First-principles data

* Ti3Tc23Si3 [R3m]: r²SCAN total spin moment 0.00 μB/formula unit
* VZr2SSe5 [Cm]: HSE06+D3(BJ) (remark: another spin order may be lower) magnetic moment 1.48 μB/formula unit
* CaCu3Co4O12 [Im-3]: r²SCAN (remark: the magnetic order is undecided) magnetic moment 1.0 μB/formula unit
* Pu(HF2)F2 [Cmcm]: r²SCAN net magnetic moment 0.00 μB per formula unit
* LaMg6Sn2 [P4/mmm]: r²SCAN net moment per formula unit 0.00 μB
* Mn2CuGa [P4/mmm]: PBEsol+SOC (remark: other calculations of this phase find no net moment) net magnetic moment 5.51 μB/formula unit
* RbCa8Ga9Ta2WSi6O42 [C2]: r2SCANh total magnetic moment 0.00 μB per formula unit
* Sr3(O3)(O2)2 [C2]: r²SCAN net moment per formula unit 0.00 μB
* YZrRe2Os2 [Cmc2_1]: r²SCAN magnetic moment per formula unit 0.00 μB
* Mn2BiI [P3m1]: RPBE net moment per formula unit 0.00 μB
* chalcopyrite copper iron sulfide: r²SCAN total magnetic moment 0.00 μB per formula unit
* CaScRh3Si [R-3m]: r²SCAN total spin moment 0.00 μB per formula unit